r2SCAN gives CaPt5B2 (space group Immm) a unit cell volume (16 atoms) of 234.1 Å³.
r2SCAN predicts that ZnInPO (space group Pmc2_1) has a cell volume V (Z = 2) of 142.0 Å³.
r2SCAN gives AgIn5S8 (space group F-43m) a cell volume of 1289 Å³ and a number of formula units Z of 4.
PBE gives CdI2 (space group P4_2/nmc) a conventional cell volume (Z = 2) of 290.6 Å³.
r2SCAN+rVV10 gives C15H10Cl2O2 (space group P-1) a unit cell volume (58 atoms) of 621.8 Å³.
HSE06 gives Lu6Pb3O2 (space group I4/mmm) a volume of the unit cell of 512.5 Å³, a number of atoms in the cell of 22 and a volume per atom of 23.30 Å³.
PBEsol predicts that Sc2AlN3 (space group P21/m) has a conventional cell volume of 122.8 Å³ and a number of atoms in the cell of 12.
MACE-MPA-0 (machine-learned potential) gives Mg3ScNi4 (space group P4/mmm) a volume of the conventional unit cell (Z = 1) of 116.8 Å³ and a volume per atom of 14.60 Å³.
rVV10 gives As4SeS3Cl4 (space group Cm) a conventional cell volume (24 atoms) of 584.4 Å³ and a volume per atom of 24.35 Å³.
MACE-MPA-0 (machine-learned potential) predicts that InScO3 (space group P6_3/mmc) has a volume of the conventional unit cell (10 atoms) of 131.8 Å³ and a volume per atom of 13.18 Å³.
PBEsol gives Fe3In (space group P6_3/mmc) a volume of the conventional unit cell (Z = 2) of 106.1 Å³.
r2SCAN predicts that NaLiN6 (space group P2/m) has a unit cell volume (8 atoms) of 97.16 Å³.
r2SCAN+rVV10 predicts that CsLiMoO4 (space group F-43m) has a unit cell volume of 613.8 Å³ and a number of atoms in the cell of 28.
LDA predicts that SnO2 (space group P3121) has a unit cell volume (9 atoms) of 138.8 Å³.
r2SCAN+rVV10 predicts that Na2Al2Si2Te2Se5S (space group P1) has a unit cell volume of 386.0 Å³, a number of formula units Z of 1 and a volume per atom of 27.57 Å³.
PBEsol gives sulvanite Cu3VS4 a unit cell volume of 151.9 Å³ and a number of atoms in the cell of 8.
SevenNet-0 (machine-learned potential) predicts that Al4SnSiTe2 (space group I-4) has a volume of the unit cell of 466.9 Å³ and a number of formula units Z of 2.
r2SCAN gives MgHgSe2 (space group P-4m2) a unit-cell volume of 111.4 Å³ and a number of formula units Z of 1.
SevenNet-0 (machine-learned potential) predicts that TaNbC2 (space group R-3m) has a unit cell volume (hexagonal axes) of 136.1 Å³ and a number of atoms in the cell of 12.
revPBE predicts that X2-Y2SiO5 (space group C2/c) has a volume of the unit cell (64 atoms) of 901.1 Å³ and a volume per atom of 14.08 Å³.
rVV10 predicts that B3N2As (space group P6_3/mmc) has a cell volume V (Z = 2) of 150.8 Å³.
PBEsol gives In4C2SSe (space group I-4) a unit cell volume (16 atoms) of 337.3 Å³.
r2SCAN gives Cu2AsO4 (space group P-1) a volume of the unit cell (Z = 4) of 353.9 Å³.
LDA predicts that S (space group R-3m) has a unit cell volume (hexagonal axes, 3 atoms) of 48.62 Å³.
MACE-MPA-0 (machine-learned potential) gives L12 PtFe3 a conventional cell volume of 52.34 Å³, a number of atoms in the cell of 4 and a volume per atom of 13.09 Å³.
r2SCAN gives ZnGa2TeO6 (space group C2/c) a unit-cell volume (Z = 4) of 482.8 Å³.
r2SCAN+rVV10 predicts that IrP3O9 (space group P-6c2) has a volume of the conventional unit cell of 347.9 Å³ and a number of formula units Z of 2.
MACE-MPA-0 (machine-learned potential) predicts that Ir2MnGa (space group P4/mmm) has a volume of the unit cell (4 atoms) of 56.41 Å³.
r2SCAN gives wurtzstannite Cu2ZnSnSe4 a unit cell volume (16 atoms) of 370.1 Å³.
PET-OMAD-S (machine-learned potential) gives Cs2TlGaCl6 (space group Fm-3m) a unit cell volume (40 atoms) of 1220 Å³ and a volume per atom of 30.50 Å³.
HSE06 gives Nb3Ru4Ir (space group I4/mmm) a volume of the conventional unit cell (16 atoms) of 241.9 Å³.
MACE-MPA-0 (machine-learned potential) predicts that Li2InGaO4 (space group I-4) has a volume of the conventional unit cell of 197.8 Å³ and a number of formula units Z of 2.